First-principles data

## Th3P4-type La3S4
r2SCAN+rVV10 results
elastic constant C33: 124 GPa
elastic constant C44: 32.0 GPa
elastic constant C66: 32.0 GPa

## RuCuAl4 [R-3m]
DFT (PBEsol) results
elastic constant C33: 203.8 GPa
elastic constant C44: 40.18 GPa
Drude plasma energy (mean over directions): 5.769 eV
Drude plasma energy (in the basal plane): 6.510 eV
Drude plasma energy (along c): 3.882 eV
resistivity times mean free path, ρλ (mean over directions): 11.74 10⁻¹⁶ Ω m²

## perovskite YTiO3
DFT-LDA results
elastic constant C33: 308 GPa
elastic constant C44: 70.0 GPa
elastic constant C66: 101 GPa

## Sc3VP4 [P3m1]
DFT (r2SCAN) results
elastic constant C33: 218.1 GPa
elastic constant C44: 95.79 GPa
Poisson's ratio (Hill average): 0.231
longitudinal speed of sound in a polycrystal: 7.655 km/s
transverse speed of sound in a polycrystal: 4.528 km/s
elastic Debye temperature: 574.7 K

## MgTi3Ni4 [R-3m]
DFT (r2SCAN) results
elastic constant C33: 202.2 GPa
elastic constant C44: 55.68 GPa
Poisson's ratio (Hill average): 0.330
longitudinal speed of sound in a polycrystal: 5.955 km/s
transverse speed of sound in a polycrystal: 3.002 km/s
elastic Debye temperature: 421.1 K

## CoPtSi [P4/nmm]
DFT (PBEsol) results
elastic constant C33: 377.4 GPa
elastic constant C44: 52.04 GPa
Poisson's ratio (Hill average): 0.375
longitudinal speed of sound in a polycrystal: 5.149 km/s
transverse speed of sound in a polycrystal: 2.305 km/s
elastic Debye temperature: 334.0 K

## calcium subnitride (Ca2N) [R-3m]
revTPSS results
elastic constant C33: 54.6 GPa
elastic constant C44: 3.7 GPa
elastic constant C66: 37.9 GPa

## O1-nickel(IV) oxide
rev-vdW-DF2 results
elastic constant C33: 39.53 GPa
elastic constant C44: 11.06 GPa
Poisson's ratio (Hill average): 0.245

## ZrPt2Ga [P4_2/mmc]
DFT (PBEsol) results
elastic constant C33: 365.7 GPa
elastic constant C44: 48.77 GPa
Poisson's ratio (Hill average): 0.374
longitudinal speed of sound in a polycrystal: 4.299 km/s
transverse speed of sound in a polycrystal: 1.928 km/s
elastic Debye temperature: 254.9 K

## potassium lead chloride (KPb2Cl5) [P2_1/c]
DFT (r2SCAN) results
remark: it relaxed far from the starting structure
elastic constant C33: 39.9 GPa
elastic constant C44: 12.6 GPa
elastic constant C66: 15.1 GPa

## MgPt4PdSb [P4/mmm]
hybrid DFT (HSE06) results
elastic constant C33: 244.8 GPa
elastic constant C44: 86.08 GPa
Poisson's ratio (Hill average): 0.321
longitudinal speed of sound in a polycrystal: 4.373 km/s
transverse speed of sound in a polycrystal: 2.246 km/s
elastic Debye temperature: 292.5 K

## TaHfInC [P-6m2]
hybrid DFT (HSE06) results
elastic constant C33: 282.3 GPa
elastic constant C44: 112.5 GPa
Poisson's ratio (Hill average): 0.225
longitudinal speed of sound in a polycrystal: 5.082 km/s
transverse speed of sound in a polycrystal: 3.028 km/s
elastic Debye temperature: 393.2 K

## LiCd2AlO4 [I-42m]
DFT (PBEsol) results
elastic constant C33: 129.6 GPa
elastic constant C44: 44.05 GPa
Poisson's ratio (Hill average): 0.360
longitudinal speed of sound in a polycrystal: 5.034 km/s
transverse speed of sound in a polycrystal: 2.357 km/s
elastic Debye temperature: 335.8 K

## MgAl2GeN4 [I-42m]
DFT (PBEsol) results
elastic constant C33: 233.4 GPa
elastic constant C44: 154.6 GPa
Poisson's ratio (Hill average): 0.268
longitudinal speed of sound in a polycrystal: 8.965 km/s
transverse speed of sound in a polycrystal: 5.048 km/s
elastic Debye temperature: 749.6 K

## ScLa2Ga3 [P4/mmm]
hybrid DFT (HSE06) results
elastic constant C33: 109.8 GPa
elastic constant C44: 50.01 GPa
Poisson's ratio (Hill average): 0.247
longitudinal speed of sound in a polycrystal: 4.306 km/s
transverse speed of sound in a polycrystal: 2.496 km/s
elastic Debye temperature: 286.0 K

## Hf2Sn2C3O [R-3m], at 15 GPa
DFT (r2SCAN) results
elastic constant C33: 401.7 GPa
elastic constant C44: 69.70 GPa
Poisson's ratio (Hill average): 0.299
longitudinal speed of sound in a polycrystal: 6.040 km/s
transverse speed of sound in a polycrystal: 3.237 km/s
elastic Debye temperature: 466.3 K